DFT results

## Ru3RhAl4 (110) (space group P4/mmm, no. 123), 10.5 Å film
rev-vdW-DF2 results
remark: doubtful: it includes the strain energy of another functional's geometry
surface energy γ: 2.49 J/m²

## Sc2Au4ZnAl (11-22) (space group P-3m1, no. 164)
r2SCAN results
surface energy γ: 1.47 J/m²

## Bi2Ti2O7 (space group Cc), (110) surface
r2SCAN results
surface energy γ: 0.89 J/m²

## Ag2Cu3 (10-11) (space group R-3m, no. 166), 7.0 Å film
EAM (force field) results
surface energy γ: 1.07 J/m²

## K4CdAs2 (0001) (space group R-3m, no. 166)
r2SCAN+rVV10 results
surface energy γ: 0.22 J/m²

## LuSeCl (001) (space group Pmmn, no. 59)
r2SCAN+D4 results
surface energy γ: 0.09 J/m²

## CaY2Cu (110) (space group P4/mmm, no. 123), 9.9 Å film
PET-OMAD-S (machine-learned potential) results
surface energy γ: 0.75 J/m²

## Y16Mo15SbO48 (001) (space group P-1, no. 2)
r2SCAN+U results
surface energy γ: 1.62 J/m²

## scandium sesquitelluride (013) (space group Fddd, no. 70)
r2SCAN+rVV10 results
surface energy γ: 0.51 J/m²

## SmMn2Si2 (101) (space group I4/mmm, no. 139), terminated by half a layer of Sm, with Mn beneath
r2SCAN results
surface energy γ: 1.70 J/m²

## SrMg4In8 (100) (space group I4/mmm, no. 139)
r2SCAN results
surface energy γ: 0.50 J/m²

## LaRuIn (10-10) (space group P-62m, no. 189), 19.3 Å film
r2SCAN+SOC results
remark: doubtful: it includes the strain energy of another functional's geometry
surface energy γ: 0.98 J/m²